Simulation summary

## Al6Ge5 [R-3c]
r2SCAN with the gap of HSE06, with independent particles results
film k at 193 nm: 2.55
index of refraction of the film at 193 nm: 0.62

## Fe13O30Ti7 [P1]
r2SCAN+U with the gap of HSE06, with independent particles results
film k at 193 nm: 1.19
index of refraction of the film at 193 nm: 2.07

## O12Sc6V [R-3]
r2SCAN, with independent particles results
film k at 193 nm: 1.04
index of refraction of the film at 193 nm: 2.42